DFT results

C3H5F6FeN4O3P in P-1 was studied in r2SCAN+rVV10, where its hole mass (at 11° from [10−1]) equals 8.3 m_e and its hole mass (at 19° from a) equals 37 m_e. Sr2FeO3 (strontium iron oxide) in Immm, No. 71 was studied in r2SCAN+U, where its rms displacement along one axis at 298 K (Sr) equals 0.076 Å, its rms displacement along one axis at 298 K (Fe) equals 0.072 Å and its rms displacement along one axis at 298 K (O) equals 0.089 Å.